Simulation summary

With r²SCAN+rVV10, we obtain for In2(O2)F6 in Fmmm an energy above hull of 91 meV/atom, a cohesive energy of 3.83 eV/atom and a density of 3.70 g/cm³.
Calculations on monoclinic Cs2(OH)F in P21/m with r²SCAN yield an energy above hull of 35 meV/atom, a cohesive energy of 3.43 eV/atom and a density of 4.29 g/cm³.
Calculations on Cu(NO3)2 in P-1 with r²SCAN+rVV10 yield an energy above hull of 7 meV/atom, a cohesive energy of 3.83 eV/atom and a density of 3.32 g/cm³.
Calculations on cubic K4U3NbO12 in Im-3m with r²SCAN+U yield an energy above hull of 22 meV/atom and a density of 6.33 g/cm³.
Calculations on triclinic C8H11Cl2NPtSe in P-1 with r²SCAN+rVV10 yield an energy above hull of 164 meV/atom, a cohesive energy of 4.50 eV/atom, a density of 2.90 g/cm³ and a formation energy with spin-orbit coupling of -0.179 eV/atom.
With r²SCAN+rVV10, we obtain for orthorhombic NaTl2Br3 in Immm an energy above hull of 37 meV/atom, a cohesive energy of 2.91 eV/atom, a density of 5.73 g/cm³ and a formation energy with spin-orbit coupling of -1.143 eV/atom.
In the lab, BaSnO3 (Pm-3m) shows a density of 7.24 g/cm³. Calculations on monoclinic BaSnO3 in P21/c with r²SCAN yield an energy above hull of 118 meV/atom, a cohesive energy of 5.11 eV/atom, a density of 6.67 g/cm³ and a formation energy with spin-orbit coupling of -2.341 eV/atom.
Calculations on triclinic KTiCl3 in P1 with r²SCAN+U+rVV10 yield an energy above hull of 10 meV/atom and a density of 2.48 g/cm³.